formula	space group	theory	result
KTP-type O5PTiTl	-	r2SCAN with spin–orbit coupling	valence-band spin splitting 0.00 meV; magnitude of the conduction-band spin splitting 0.00 meV
Br8CdRb6	Fm-3m	r2SCAN with spin–orbit coupling	valence-band spin splitting 0.00 meV; linear spin-splitting coefficient for holes 0.00 eV Å; magnitude of the conduction-band spin splitting 0.00 meV; linear spin-splitting coefficient of the conduction band 0.00 eV Å
huntite-type B4O12Sc3Y	-	r2SCAN with spin–orbit coupling	valence-band spin splitting 0.00 meV; magnitude of the conduction-band spin splitting 3 meV
Br5In4Rb	I4/m	r2SCAN with spin–orbit coupling	valence-band spin splitting 0.00 meV; linear spin-splitting coefficient for holes 0.00 eV Å; magnitude of the conduction-band spin splitting 0.00 meV; linear spin-splitting coefficient of the conduction band 0.00 eV Å
N2SSe2Y4	C2/m	r2SCAN with spin–orbit coupling	valence-band spin splitting 0.00 meV; linear spin-splitting coefficient for holes 0.00 eV Å; magnitude of the conduction-band spin splitting 0.00 meV; linear spin-splitting coefficient of the conduction band 0.00 eV Å
C2HO2Br3	C2/c	r2SCAN with spin–orbit coupling	valence-band spin splitting 0.00 meV; linear spin-splitting coefficient for holes 0.00 eV Å; magnitude of the conduction-band spin splitting 0.00 meV; linear spin-splitting coefficient of the conduction band 0.00 eV Å
F7K3Mg2	I4/mmm	r2SCAN with spin–orbit coupling	valence-band spin splitting 0.00 meV; linear spin-splitting coefficient for holes 0.00 eV Å; magnitude of the conduction-band spin splitting 0.00 meV; linear spin-splitting coefficient of the conduction band 0.00 eV Å
O3Rb3Sc	C2/m	r2SCAN with spin–orbit coupling	valence-band spin splitting 0.00 meV; linear spin-splitting coefficient for holes 0.00 eV Å; magnitude of the conduction-band spin splitting 0.00 meV; linear spin-splitting coefficient of the conduction band 0.00 eV Å
Br4ITl	C2/c	r2SCAN with spin–orbit coupling	valence-band spin splitting 0.00 meV; linear spin-splitting coefficient for holes 0.00 eV Å; magnitude of the conduction-band spin splitting 0.00 meV; linear spin-splitting coefficient of the conduction band 0.00 eV Å
Cs2GeSe4	C2/m	r2SCAN with spin–orbit coupling	valence-band spin splitting 0.00 meV; linear spin-splitting coefficient for holes 0.00 eV Å; magnitude of the conduction-band spin splitting 0.00 meV; linear spin-splitting coefficient of the conduction band 0.00 eV Å
AgCsI2	I4/mcm	r2SCAN with spin–orbit coupling	valence-band spin splitting 0.00 meV; linear spin-splitting coefficient for holes 0.00 eV Å; magnitude of the conduction-band spin splitting 0.00 meV; linear spin-splitting coefficient of the conduction band 0.00 eV Å
YTiSbO6	P-31c	r2SCAN with spin–orbit coupling	valence-band spin splitting 0.00 meV; linear spin-splitting coefficient for holes 0.00 eV Å; magnitude of the conduction-band spin splitting 0.00 meV; linear spin-splitting coefficient of the conduction band 0.00 eV Å
Na2PtH4	I4/mmm	r2SCAN with spin–orbit coupling	valence-band spin splitting 0.00 meV; linear spin-splitting coefficient for holes 0.00 eV Å; magnitude of the conduction-band spin splitting 0.00 meV; linear spin-splitting coefficient of the conduction band 0.00 eV Å
RbTlAg2Cl4	I222	r2SCAN with spin–orbit coupling	valence-band spin splitting 0.00 meV; magnitude of the conduction-band spin splitting 0.00 meV
HfS4Sn	C2/m	r2SCAN with spin–orbit coupling	valence-band spin splitting 0.00 meV; linear spin-splitting coefficient for holes 0.00 eV Å; magnitude of the conduction-band spin splitting 0.00 meV; linear spin-splitting coefficient of the conduction band 0.00 eV Å
HgS2Zn	I-42d	r2SCAN with spin–orbit coupling	valence-band spin splitting 4 meV; linear spin-splitting coefficient for holes 0.14 eV Å; magnitude of the conduction-band spin splitting 0.00 meV
CaK2P2Zn	Ibam	r2SCAN with spin–orbit coupling	valence-band spin splitting 0.00 meV; linear spin-splitting coefficient for holes 0.00 eV Å; magnitude of the conduction-band spin splitting 0.00 meV; linear spin-splitting coefficient of the conduction band 0.00 eV Å
rhombohedral F3Sc	R-3c	r2SCAN with spin–orbit coupling	valence-band spin splitting 0.00 meV; linear spin-splitting coefficient for holes 0.00 eV Å; magnitude of the conduction-band spin splitting 0.00 meV; linear spin-splitting coefficient of the conduction band 0.00 eV Å
K2Pb3Cl8	C2/m	r2SCAN with spin–orbit coupling	valence-band spin splitting 0.00 meV; linear spin-splitting coefficient for holes 0.00 eV Å; magnitude of the conduction-band spin splitting 0.00 meV; linear spin-splitting coefficient of the conduction band 0.00 eV Å
O3PtZn	R-3	r2SCAN with spin–orbit coupling	valence-band spin splitting 0.00 meV; linear spin-splitting coefficient for holes 0.00 eV Å; magnitude of the conduction-band spin splitting 0.00 meV; linear spin-splitting coefficient of the conduction band 0.00 eV Å
C36H20N10O10Pb2	P-1	r2SCAN with spin–orbit coupling	valence-band spin splitting 0.00 meV; linear spin-splitting coefficient for holes 0.00 eV Å; magnitude of the conduction-band spin splitting 0.00 meV; linear spin-splitting coefficient of the conduction band 0.00 eV Å
HfLi2N2O2Zr	P4/mmm	r2SCAN with spin–orbit coupling	valence-band spin splitting 0.00 meV; linear spin-splitting coefficient for holes 0.00 eV Å; magnitude of the conduction-band spin splitting 0.00 meV; linear spin-splitting coefficient of the conduction band 0.00 eV Å
F6HgRbRh	P312	r2SCAN with spin–orbit coupling	valence-band spin splitting 77 meV; magnitude of the conduction-band spin splitting 0.00 meV
K4O8P2Pd	C2/m	r2SCAN with spin–orbit coupling	valence-band spin splitting 0.00 meV; linear spin-splitting coefficient for holes 0.00 eV Å; magnitude of the conduction-band spin splitting 0.00 meV; linear spin-splitting coefficient of the conduction band 0.00 eV Å